Within r²SCAN, Ba2Pt4ZnGa3 (P-4m2) is found to have an abs(CQ) for Zn of 9.05 MHz and a highest ν_NQR(Zn) of 2.72 MHz.

Within r²SCAN, AsCaCuO4 (Imma) is found to have an abs(CQ) for Cu of 48.8 MHz, a highest ν_NQR(Cu) of 27.8 MHz, an electric field gradient (EFG) Vzz at arsenic nuclei of -9.91 ×10²¹ V/m², a quadrupole asymmetry parameter for arsenic of 0.69, an abs(CQ) for As of 74.5 MHz and a highest ν_NQR(As) of 40.1 MHz.